| compound | symmetry | functional | result |
|---|---|---|---|
| monoclinic In3P2Sb | Cm | HSE06 hybrid DFT | cell volume V (24 atoms) 685.8 Å³; volume per atom 28.57 Å³ |
| hexagonal CuTi3N2 | P6_3/mmc | SG4 | unit cell volume (12 atoms) 135.2 Å³; volume per atom 11.27 Å³ |